Computed values

Compound  Space group  Theory  Result
Cs₃HI₂  Amm2, no. 38  r2SCAN+rVV10  V/N 42.6 Å³ per atom
Ca₂Mg₃In₂  C2/m, no. 12  r2SCAN  plasma frequency 4.13 eV; square root of the mean-square Fermi velocity 6.73 ×10⁵ m/s; ρ_0λ product 20.8 ×10⁻¹⁶ Ω m²; lowest plasma frequency ω_p 2.61 eV; maximum plasma frequency 5.00 eV; ρ × λ (best axis) 16.5 ×10⁻¹⁶ Ω m²